First-principles data

[r2SCAN-L] epsilon-Ti2N (P4_2/mnm, No. 136), biaxial ε_∥ = -1%, (110) plane: average DOS within approximately ±0.2 eV of the Fermi level = 0.479 states/eV per atom, strain energy per atom = 4.047 meV/atom, mean in-plane stress (negative in compression) = -5.036 GPa
[HSE12s] CoTi (Pm-3m, No. 221), -3.6% axial strain in the [111] direction (remark: doubtful): average DOS within approximately ±0.2 eV of the Fermi level = 0.325 states/eV per atom, spin polarization near E_F = 47.88 %, maximum spin magnetic moment on a single atom = 1.775 μB
[MVS] VPd3 (P63/mmc), +1.5% biaxial strain in the (0001) plane: average DOS within approximately ±0.2 eV of the Fermi level = 0.898 states/eV per atom, spin polarization near E_F = 65.47 %, maximum spin magnetic moment on a single atom = 1.510 μB
[mBEEF] ZnPbSe2, nanosheet, 2L, parallel orientation, Se eclipsing Se: average DOS within approximately ±0.2 eV of the Fermi level = 0.405 states/eV per atom